{"compound": "NiNbO4", "space_group": "C2/m, monoclinic", "method": "r2SCAN+U", "largest atomic moment [μB]": 1.12}